First-principles data

When ZrIrSi2 in Cmcm is calculated with r2SCAN, the total DOS at the Fermi energy calculated with SOC is 0.52 per eV per atom and the cohesive energy with SOC is 6.16 eV atom⁻¹.

We ran r2SCAN on GaAg4Mg in P4/mmm, #123 and found that its avg. Im ε_inter for λ from 800 to 2500 nm is 29.